DFT results

Task: estimate the r²SCAN+U result for the manganese scandium oxide MnScO₃ [#14].
Answer: total moment μ_tot 4.0 μB per formula unit

Task: estimate the DFT-r2SCAN result for the cesium aluminum molybdenum oxide CsAlMo₂O₈ [#164].
Answer: total moment μ_tot 0.00 μB per formula unit

Q: What does DFT-r2SCAN give for the sodium tin germanide Na₂SnGe [#1]?
A: The total moment μ_tot is 0.00 μB per formula unit.

Q: What does r²SCAN+rVV10 give for GeV₂S₅ [#2]?
A: The total moment μ_tot is 0.00 μB per formula unit.

Task: estimate the DFT-HSE06 result for the strontium indium gallium oxide SrInGaO₄ [#82].
Answer: total moment μ_tot 0.00 μB per formula unit

Task: estimate the r²SCAN+rVV10 result for the silver chromium vanadium sulfide Ag₂CrV₃S₈ [#160].
Answer: total moment μ_tot 7.06 μB per formula unit

Task: estimate the RPBE result for AlB2-type MnB₂ (remark: in its own antiferromagnetic order).
Answer: total moment μ_tot 0.00 μB per formula unit

Task: estimate the DFT-HSE06 result for the potassium telluride K₂Te₂ [#194].
Answer: total moment μ_tot 0.00 μB per formula unit

Task: estimate the DFT-r2SCAN result for intermetallic Co₂Ni₃ [#139].
Answer: total moment μ_tot 5.80 μB per formula unit

Task: estimate the DFT-r2SCAN result for Sc₂MoC₂Cl [#164].
Answer: total moment μ_tot 0.00 μB per formula unit

Task: estimate the DFT-PBE result for EuB6 [Pm-3m].
Answer: total moment μ_tot 6.83 μB per formula unit

Task: estimate the DFT-PBEsol result for intermetallic Fe₆Co₅Ni [#47] (remark: another spin order may be lower).
Answer: total moment μ_tot 25.69 μB per formula unit